First-principles data

formula & symmetry & system & method & remark & result \\
\hline
Ni1 O4 Ti1 Zn1 & Imma & - & r2SCAN+U & - & E_hull 18 meV per atom; density 5.28 g/cc \\
Bi1 O5 Si1 Y1 & Pbca & - & r2SCAN shifted to the HSE06 gap + SOC & - & RI at 589 nm (along a) 2.05; RI at 589 nm (along b) 2.04; index of refraction for c-polarized light (589 nm) 2.03 \\
CuAu3Ga2Al2Te8 & P-4 & - & Boltzmann equation in r2SCAN & - & average phonon broadening relative to mode frequency at 300 K from the BTE with the r2SCAN functional 7.15 %; directionally averaged lattice thermal conductivity κ_L at 300 K from the r2SCAN phonon BTE 0.38 W/mK \\
Br3 Cs1 Sr1 & Pnma & - & r2SCAN & - & K_0 18 GPa \\
Co1 Ru3 & Pmmn & Ru-99 Mossbauer data & r2SCAN & - & mean isomer shift δ with respect to metallic ruthenium 0.05 mm/s \\
Cd3Hg3Se2Te4 & C222 & - & PBEsol & - & average volume per atom 32.3 A^3/atom \\
Mn1 Rh1 Si1 & Pnma & - & r2SCAN + SOC & - & m_orb(Rh) for M ∥ a 0.010 μB \\
In2Te5 & I4/m & at 600 K & r2SCAN+rVV10 & - & frequency at which the normalised accumulated lattice thermal conductivity for 100 nm crystallites reaches 50% 31 1/cm; frequency at which the normalised accumulated lattice thermal conductivity for 100 nm crystallites reaches 90% 70 1/cm \\
ZnZr deposited on amorphous HfO2 & - & - & r2SCAN & a learned potential made the glass; this method failed a lab check: effective work function on HfO₂ & effective workfunction Φ_eff 3.621 eV \\
Ag1 Al3 Sb2 Te2 & P-4m2 & - & r2SCAN+rVV10 & - & average volume per atom 29.8 A^3/atom \\
As2 In1 Se3 Y6 & C2/m & - & r2SCAN+rVV10 & - & EFG V_zz (In) 12.9 ×10²¹ V/m²; EFG asymmetry parameter η at the In site 0.26; magnitude of the In quadrupole coupling constant 241 MHz; highest pure quadrupole resonance frequency of indium 40.0 MHz; EFG V_zz (As) 1.91 ×10²¹ V/m²; EFG asymmetry parameter η at the As site 0.23 \\
La2 Sb1 Te1 & P4/mmm & - & PET-OMat-S (machine-learned potential) & - & K_0 55 GPa \\
amorphous Si0.81C0.05N0.07H0.07 (2.258 g/cc) & - & - & r2SCAN+rVV10 & a learned potential made the glass & Cahill-Watson-Pohl minimum thermal conductivity at T = 300 K 1.1 W/mK; high-T Cahill-Watson-Pohl minimum thermal conductivity 1.3 W/mK; longitudinal speed of sound 7.63 km/s; transverse sound velocity v_t 4.50 km/s \\
wolframite InTaO4 & P2/c & - & r2SCAN shifted to the HSE06 gap & - & direct-transition absorption onset at α = 1 × 10⁴ cm⁻¹ 5.53 eV; calculated absorption onset relative to the band gap 0.21 eV; direct-transition absorption onset at α = 10 × 10⁴ cm⁻¹ 5.78 eV; direct absorption coefficient at 589 nm 0.00 per μm; limiting efficiency of a 0.5-micrometre-thick solar cell based on the direct absorption spectrum 0.0 % \\
monoclinic AlNbO4 & - & [100]–[010] shear strain: +3% & PBEsol & - & elastic strain energy 1.973 meV per atom; τ 1.796 GPa \\
P63/mmc Zr(0001) on Aem2 Bi2TeO5(100) & - & - & r2SCAN+rVV10 with HSE06 band edges & this method failed a lab check: a barrier's change between two metals on one substrate & barrier height Φ_Bn 0.983 eV; barrier height Φ_Bp 2.10 eV \\
Pt1 Te2 & P6_3mc & - & r2SCAN+rVV10 & - & density of states at the Fermi level with spin-orbit coupling 0.35 per eV per atom \\
Nb1 O8 V3 & Cm & - & r2SCAN+U and HSE06 & - & maximum polar-mode LO frequency ω_LO 957 1/cm \\
S1 Sb2 Te2 & R-3m & - & r2SCAN+rVV10 shifted to the HSE06 gap & - & calculated absorption onset relative to the band gap 0.38 eV; direct-transition absorption onset at α = 10 × 10⁴ cm⁻¹ 1.27 eV; direct absorption coefficient at 589 nm 69 per μm; limiting efficiency of a 0.5-micrometre-thick solar cell based on the direct absorption spectrum 10.7 % \\
Al1 Cl6 I1 & P2_1 & - & r2SCAN+rVV10 shifted to the HSE06 gap & - & direct-transition absorption onset at α = 1 × 10⁴ cm⁻¹ 3.59 eV; calculated absorption onset relative to the band gap 0.17 eV; direct-transition absorption onset at α = 10 × 10⁴ cm⁻¹ 4.11 eV; direct absorption coefficient at 589 nm 0.00 per μm; limiting efficiency of a 0.5-micrometre-thick solar cell based on the direct absorption spectrum 0.9 % \\
Hf2 Te1 & C2/m & - & PBEsol & - & modulus of rigidity (G) 44 GPa; elastic modulus (E) 113 GPa \\
ScZrSi4 & F-43m & - & r2SCAN & - & density 4.512 g/cc; mean nearest-neighbour distance 2.673 Å; lattice parameter a 7.152 Å; average nearest-neighbor distance at the 6-coordinate Si site 2.529 Å \\
Ba2 F18 Zn7 & P-1 & valence-band holes & r2SCAN + SOC & The holes are so heavy that they may hop rather than move in bands, which the calculation assumes & thermopower S with 1e+18 carriers/cm³ at 600 K 820 uV/K; thermopower S with 1e+19 carriers/cm³ at 600 K 622 uV/K; thermopower S with 1e+20 carriers/cm³ at 600 K 424 uV/K; thermopower S with 1e+21 carriers/cm³ at 600 K 225 uV/K \\
GeAs4STe6 & P-3m1 & - & rVV10 & - & lowest Γ-point phonon frequency excluding acoustic modes (imaginary reported as negative) -57.56 1/cm \\
As1 Mn3 O8 & P6_3mc & - & r2SCAN+U & - & average Bader charge of Mn 1.95 e; average Bader charge of As 2.84 e; average Bader charge of O -1.09 e \\
Au2 La1 Rh1 & I4/mmm & - & vdW-DF-C09 & - & K_0 143 GPa \\
Yb-124 (Ba2YbCu4O8) & - & - & r2SCAN & - & K_0 117 GPa \\
In3 Ir2 Mg3 Pd1 & P-62m & - & SevenNet-l3i5 (machine-learned potential) & without LO-TO splitting & highest optical phonon frequency at Γ 298 1/cm \\
chalcopyrite CaGeN2(100) with a cubic ScAl3(100) overlayer & - & - & r2SCAN+rVV10 & this method failed a lab check: work of separation & work of separation per unit area 2.67 J m⁻² \\
Ca1 In1 Ni2 & Pmma & - & r2SCAN & - & Drude plasma frequency 4.18 eV; rms Fermi velocity ⟨v_F²⟩^(1/2) 4.18 ×10⁵ m/s; resistivity–mean free path product (ρλ) 12.8 ×10⁻¹⁶ Ω m²; lowest free-carrier plasma energy 3.75 eV; ω_p,max 4.70 eV; resistivity scaling figure of merit ρλ for the best axis 10.4 ×10⁻¹⁶ Ω m² \\
Hf1 Mg1 Pd2 & P6_3/mmc & - & LAK & - & E_form -0.53 eV/atom \\
Mo1 Na2 O6 W1 & P2_1/c & - & r2SCAN+U & - & EFG V_zz (Na) 0.55 ×10²¹ V/m²; EFG asymmetry parameter η at the Na site 0.95; magnitude of the Na quadrupole coupling constant 1.40 MHz; highest pure quadrupole resonance frequency of sodium 0.795 MHz; EFG V_zz (W) -18.2 ×10²¹ V/m²; EFG asymmetry parameter η at the W site 0.06 \\